DFT results

Within r²SCAN, stannite-type Cu₂ZnSnSe₄ is found to have a mean lattice thermal conductivity at 300 K of 7.219 W/(m K), a lattice thermal conductivity across the c axis at 300 K of 7.397 W/(m K), a lattice thermal conductivity along the c axis at 300 K of 6.862 W/(m K) and a mean lattice thermal conductivity at 300 K with a single isotope of each element of 7.302 W/(m K). In experiments on it, the thermal conductivity is 3.2 W/(m K) (stannite, 298 K).